Crystal; Symmetry; Functional; Result
zinc-blende CdSe; F-43m; r²SCAN; "volume of the unit cell (8 atoms) 229.9 Å³; volume per atom 28.74 Å³"
YCo₃Ni₂; P6/mmm, hexagonal; r²SCAN; "volume of the unit cell (Z = 1) 81.78 Å³; volume per atom 13.63 Å³"
SiGeN₂O; Cc, monoclinic; r²SCAN; "volume of the unit cell 256.3 Å³; number of atoms in the cell 20"
RuRh; P-3m1; r²SCAN; "volume of the unit cell 109.4 Å³; number of formula units Z 4"
In₂GaAl₂AsSb₄; C2, monoclinic; r²SCAN; "volume of the unit cell 1204 Å³; number of formula units Z 4"
SrCaS2; P4/mmm; HSEsol; "volume of the unit cell 98.84 Å³; number of formula units Z 1; volume per atom 24.71 Å³"
ZnPtSb; F-43m, cubic; LDA; volume of the unit cell (12 atoms) 231.5 Å³
WC-type TaC; -; LDA; "volume of the unit cell 22.35 Å³; number of formula units Z 1"
AgMnW₂O₈; C2/c, monoclinic; PBE+U; volume of the unit cell (48 atoms) 600.5 Å³
Ni₆Au₂Sn₇Pb₅; Pm, monoclinic; r²SCAN; "volume of the unit cell 420.0 Å³; number of formula units Z 1"
ZrGeO4; R-3m; PET-MAD-S 1.6 (machine-learned potential); "volume of the unit cell (hexagonal axes) 913.9 Å³; number of atoms in the cell 36"
MoPtNi₂; I-4m2, tetragonal; r²SCAN; "volume of the unit cell 102.6 Å³; number of formula units Z 2"
fluorite HfO₂; -; LDA; volume of the unit cell (12 atoms) 124.7 Å³
NaBeP; P63/mmc; HSE06+D3; "volume of the unit cell 95.58 Å³; number of atoms in the cell 6; volume per atom 15.93 Å³"
NbNO; C2/m, monoclinic; MACE-MPA-0+D3(BJ) (machine-learned potential); "volume of the unit cell 334.6 Å³; number of formula units Z 8"
Sc₄AlGa₃O₁₂; R3, rhombohedral; GGA-PBEsol; "volume of the unit cell (hexagonal axes) 631.2 Å³; number of formula units Z 3"